Calculated properties

Task: estimate the DFT-r2SCAN result for VNi9Cu2 [P4/mmm].
Answer: vanadium site moment -0.22 Bohr magnetons and copper site moment 0.05 Bohr magnetons

Q: What does DFT-r2SCAN give for Rh4PdPt2 [R-3m]?
A: The palladium site moment is 0.29 Bohr magnetons and the platinum site moment is 0.10 Bohr magnetons.

Task: estimate the r2SCAN+rVV10 result for EuRbPS4 [P2_1/m, monoclinic].
Answer: europium site moment 6.83 Bohr magnetons

Q: What does DFT-r2SCAN give for Pt5Fe2 [C2/c, monoclinic]?
A: The iron site moment is 3.44 Bohr magnetons.

Q: What does DFT-r2SCAN give for MnAgTeO6 [P-31c, trigonal]?
A: The silver site moment is -0.46 Bohr magnetons, the manganese site moment is 2.45 Bohr magnetons and the oxygen site moment is -0.06 Bohr magnetons.

Task: estimate the r2SCAN+U result for NiAuF6 [C2/c].
Answer: nickel site moment 1.66 Bohr magnetons and gold site moment -0.37 Bohr magnetons

Q: What does r2SCAN+rVV10 give for Pa3TeI7 [P3m1, trigonal]?
A: The protactinium site moment is 1.44 Bohr magnetons and the tellurium site moment is -0.04 Bohr magnetons.

Q: What does DFT-r2SCAN give for Mn6AlSi [P4/mmm]?
A: The aluminum site moment is 0.06 Bohr magnetons and the silicon site moment is -0.04 Bohr magnetons.